According to r²SCAN, Lu3Pd2Ga9 in Immm, no. 71 has a distance to the convex hull of 0.0 meV per atom, an atomization energy per atom of 3.98 eV per atom, an electronic density of states at the Fermi level N(EF) of 0.16 per eV per atom, an unenhanced Sommerfeld coefficient γ of 5.5 mJ/(mol K²) and a calculated density of 9.33 g/cm³.

At the r²SCAN level, WCr3Ir4 in I4/mmm shows a distance to the convex hull of 14 meV per atom, an atomization energy per atom of 6.11 eV per atom, an electronic density of states at the Fermi level N(EF) of 0.71 per eV per atom, an unenhanced Sommerfeld coefficient γ of 13.36 mJ/(mol K²), a calculated density of 16.44 g/cm³ and an E_form (SOC) of -0.244 eV per atom.

At the r²SCAN level, Hf3C2As in P6_3/mmc, no. 194 shows a distance to the convex hull of 0.0 meV per atom, an atomization energy per atom of 7.31 eV per atom, an electronic density of states at the Fermi level N(EF) of 0.29 per eV per atom, an unenhanced Sommerfeld coefficient γ of 4.02 mJ/(mol K²), a calculated density of 11.98 g/cm³ and an E_form (SOC) of -1.114 eV per atom.

At the r²SCAN level, MoPd2Ge3 in Pmc2_1, no. 26 shows a distance to the convex hull of 10 meV per atom, an atomization energy per atom of 4.57 eV per atom, an electronic density of states at the Fermi level N(EF) of 0.29 per eV per atom, an unenhanced Sommerfeld coefficient γ of 4.14 mJ/(mol K²) and a calculated density of 9.23 g/cm³.

According to r²SCAN, TiPd12In3 in P4/mmm, no. 123 has a distance to the convex hull of 16 meV per atom, an atomization energy per atom of 4.35 eV per atom, an electronic density of states at the Fermi level N(EF) of 0.60 per eV per atom, an unenhanced Sommerfeld coefficient γ of 22.7 mJ/(mol K²) and a calculated density of 11.05 g/cm³.

At the r²SCAN level, MnPd6Pt2 in C2/m, no. 12 shows a distance to the convex hull of 24 meV per atom, an atomization energy per atom of 4.54 eV per atom, an electronic density of states at the Fermi level N(EF) of 1.39 per eV per atom, an unenhanced Sommerfeld coefficient γ of 29.61 mJ/(mol K²), a calculated density of 13.39 g/cm³ and an E_form (SOC) of -0.188 eV per atom.

At the r²SCAN level, Zn2InSiAs4 in I-42m, no. 121 shows a distance to the convex hull of 57 meV per atom, an atomization energy per atom of 2.92 eV per atom, an electronic density of states at the Fermi level N(EF) of 0.44 per eV per atom, an unenhanced Sommerfeld coefficient γ of 8.24 mJ/(mol K²) and a calculated density of 5.13 g/cm³.

At the r²SCAN level, La2Ni3RhSi4 in P-4m2, no. 115 shows a distance to the convex hull of 17 meV per atom, an atomization energy per atom of 5.45 eV per atom, an electronic density of states at the Fermi level N(EF) of 0.47 per eV per atom, an unenhanced Sommerfeld coefficient γ of 11.2 mJ/(mol K²) and a calculated density of 6.78 g/cm³.

According to r²SCAN, Hf2CuN in Cmcm, no. 63 has a distance to the convex hull of 44 meV per atom, an atomization energy per atom of 6.40 eV per atom, an electronic density of states at the Fermi level N(EF) of 0.35 per eV per atom, an unenhanced Sommerfeld coefficient γ of 3.28 mJ/(mol K²), a calculated density of 12.55 g/cm³ and an E_form (SOC) of -1.045 eV per atom.

According to r²SCAN, Mg4Ag5Ga2 in C2/m, no. 12 has a distance to the convex hull of 46 meV per atom, an atomization energy per atom of 2.56 eV per atom, an electronic density of states at the Fermi level N(EF) of 0.25 per eV per atom, an unenhanced Sommerfeld coefficient γ of 6.5 mJ/(mol K²) and a calculated density of 6.57 g/cm³.

At the r²SCAN level, Zr5Sn3B in P6_3/mcm, no. 193 shows a distance to the convex hull of 0.0 meV per atom, an atomization energy per atom of 5.68 eV per atom, an electronic density of states at the Fermi level N(EF) of 0.54 per eV per atom, an unenhanced Sommerfeld coefficient γ of 11.43 mJ/(mol K²), a calculated density of 7.40 g/cm³ and an E_form (SOC) of -0.743 eV per atom.

According to r²SCAN, BaSrGa2 in Amm2 has a distance to the convex hull of 45 meV per atom, an atomization energy per atom of 2.83 eV per atom, an electronic density of states at the Fermi level N(EF) of 0.94 per eV per atom, an unenhanced Sommerfeld coefficient γ of 8.88 mJ/(mol K²) and a calculated density of 4.49 g/cm³.

According to r²SCAN, Ca8InSn2 in C2/m has a distance to the convex hull of 63 meV per atom, an atomization energy per atom of 2.82 eV per atom, an electronic density of states at the Fermi level N(EF) of 0.45 per eV per atom, an unenhanced Sommerfeld coefficient γ of 11.8 mJ/(mol K²), a calculated density of 3.04 g/cm³ and an E_form (SOC) of -0.497 eV per atom.

According to r²SCAN, YPt4ZnAl2 in R-3m, no. 166 has a distance to the convex hull of 67 meV per atom, an atomization energy per atom of 5.47 eV per atom, an electronic density of states at the Fermi level N(EF) of 0.31 per eV per atom, an unenhanced Sommerfeld coefficient γ of 5.76 mJ/(mol K²), a calculated density of 12.25 g/cm³ and an E_form (SOC) of -1.002 eV per atom.

At the r²SCAN level, Y2Au7Al12 in P-3, no. 147 shows a distance to the convex hull of 62 meV per atom, an atomization energy per atom of 4.14 eV per atom, an electronic density of states at the Fermi level N(EF) of 0.30 per eV per atom, an unenhanced Sommerfeld coefficient γ of 14.7 mJ/(mol K²), a calculated density of 8.19 g/cm³ and an E_form (SOC) of -0.594 eV per atom.

At the r²SCAN+rVV10 level, Ba2CuTe2F2 in P-4m2, no. 115 shows a distance to the convex hull of 33 meV per atom, an atomization energy per atom of 4.61 eV per atom, an electronic density of states at the Fermi level N(EF) of 0.54 per eV per atom, an unenhanced Sommerfeld coefficient γ of 8.89 mJ/(mol K²), a calculated density of 6.01 g/cm³ and an E_form (SOC) of -2.424 eV per atom.

According to r²SCAN, BaNiIrAs2 in I-4m2, no. 119 has a distance to the convex hull of 43 meV per atom, an atomization energy per atom of 4.62 eV per atom, an electronic density of states at the Fermi level N(EF) of 0.63 per eV per atom, an unenhanced Sommerfeld coefficient γ of 7.40 mJ/(mol K²), a calculated density of 8.58 g/cm³ and an E_form (SOC) of -0.704 eV per atom.

According to r²SCAN, La3Ni3Ga in Cmcm, no. 63 has a distance to the convex hull of 18 meV per atom, an atomization energy per atom of 4.48 eV per atom, an electronic density of states at the Fermi level N(EF) of 0.84 per eV per atom, an unenhanced Sommerfeld coefficient γ of 13.86 mJ/(mol K²) and a calculated density of 7.42 g/cm³.

According to r²SCAN, NiCu6Au12 in R-3 has a distance to the convex hull of 46 meV per atom, an atomization energy per atom of 3.63 eV per atom, an electronic density of states at the Fermi level N(EF) of 0.33 per eV per atom, an unenhanced Sommerfeld coefficient γ of 14.8 mJ/(mol K²), a calculated density of 15.92 g/cm³ and an E_form (SOC) of -0.011 eV per atom.

According to r²SCAN, TiNb2V in P4/mmm has a distance to the convex hull of 73 meV per atom, an atomization energy per atom of 5.51 eV per atom, an electronic density of states at the Fermi level N(EF) of 1.20 per eV per atom, an unenhanced Sommerfeld coefficient γ of 11.32 mJ/(mol K²) and a calculated density of 6.99 g/cm³.

According to r²SCAN, WMoB2 in I41md has a distance to the convex hull of 0.0 meV per atom, an atomization energy per atom of 6.95 eV per atom, an electronic density of states at the Fermi level N(EF) of 0.30 per eV per atom, an unenhanced Sommerfeld coefficient γ of 2.84 mJ/(mol K²), a calculated density of 12.13 g/cm³ and an E_form (SOC) of -0.445 eV per atom.

According to r²SCAN+rVV10, Cs2PaNpS4 in P2/m, no. 10 has a distance to the convex hull of 16 meV per atom, an atomization energy per atom of 5.03 eV per atom, an electronic density of states at the Fermi level N(EF) of 0.37 per eV per atom, an unenhanced Sommerfeld coefficient γ of 7.04 mJ/(mol K²), a calculated density of 6.09 g/cm³ and an E_form (SOC) of -1.798 eV per atom.

According to r²SCAN, VPd14Al in P4/mmm, no. 123 has a distance to the convex hull of 27 meV per atom, an atomization energy per atom of 4.35 eV per atom, an electronic density of states at the Fermi level N(EF) of 1.08 per eV per atom, an unenhanced Sommerfeld coefficient γ of 40.6 mJ/(mol K²) and a calculated density of 11.07 g/cm³.

According to r²SCAN, Ni3AgZn4 in R-3m has a distance to the convex hull of 74 meV per atom, an atomization energy per atom of 2.97 eV per atom, an electronic density of states at the Fermi level N(EF) of 0.47 per eV per atom, an unenhanced Sommerfeld coefficient γ of 8.88 mJ/(mol K²) and a calculated density of 9.02 g/cm³.

At the r²SCAN level, LaAlSi2 in P-3m1, no. 164 shows a distance to the convex hull of 0.0 meV per atom, an atomization energy per atom of 4.78 eV per atom, an electronic density of states at the Fermi level N(EF) of 0.29 per eV per atom, an unenhanced Sommerfeld coefficient γ of 2.68 mJ/(mol K²) and a calculated density of 4.24 g/cm³.

At the r²SCAN level, Mn2Pt8P in P4/mmm, no. 123 shows a distance to the convex hull of 5 meV per atom, an atomization energy per atom of 5.55 eV per atom, an electronic density of states at the Fermi level N(EF) of 0.57 per eV per atom, an unenhanced Sommerfeld coefficient γ of 14.6 mJ/(mol K²), a calculated density of 17.05 g/cm³ and an E_form (SOC) of -0.497 eV per atom.

According to r²SCAN, Nb6Si5 in Ibam, no. 72 has a distance to the convex hull of 52 meV per atom, an atomization energy per atom of 6.26 eV per atom, an electronic density of states at the Fermi level N(EF) of 0.51 per eV per atom, an unenhanced Sommerfeld coefficient γ of 13.1 mJ/(mol K²) and a calculated density of 6.71 g/cm³.

According to r²SCAN, Sc2HfZr in Pmm2 has a distance to the convex hull of 83 meV per atom, an atomization energy per atom of 4.96 eV per atom, an electronic density of states at the Fermi level N(EF) of 1.26 per eV per atom, an unenhanced Sommerfeld coefficient γ of 11.92 mJ/(mol K²), a calculated density of 6.29 g/cm³ and an E_form (SOC) of 0.067 eV per atom.

At the r²SCAN level, Ni4AuGa in C2/m shows a distance to the convex hull of 105 meV per atom, an atomization energy per atom of 4.23 eV per atom, an electronic density of states at the Fermi level N(EF) of 0.96 per eV per atom, an unenhanced Sommerfeld coefficient γ of 13.62 mJ/(mol K²), a calculated density of 11.46 g/cm³ and an E_form (SOC) of -0.093 eV per atom.

According to r²SCAN, Ca2Co2RhIr2B4 in Fmmm has a distance to the convex hull of 56 meV per atom, an atomization energy per atom of 5.81 eV per atom, an electronic density of states at the Fermi level N(EF) of 0.41 per eV per atom, an unenhanced Sommerfeld coefficient γ of 10.6 mJ/(mol K²), a calculated density of 8.43 g/cm³ and an E_form (SOC) of -0.528 eV per atom.

According to r²SCAN, Mg6AgIn2 in C2/m, no. 12 has a distance to the convex hull of 51 meV per atom, an atomization energy per atom of 2.09 eV per atom, an electronic density of states at the Fermi level N(EF) of 0.35 per eV per atom, an unenhanced Sommerfeld coefficient γ of 7.38 mJ/(mol K²) and a calculated density of 4.16 g/cm³.

At the r²SCAN level, CaTi2Al20 in Fd-3m, no. 227 shows a distance to the convex hull of 0.0 meV per atom, an atomization energy per atom of 3.83 eV per atom, an electronic density of states at the Fermi level N(EF) of 0.30 per eV per atom, an unenhanced Sommerfeld coefficient γ of 16.6 mJ/(mol K²) and a calculated density of 2.88 g/cm³.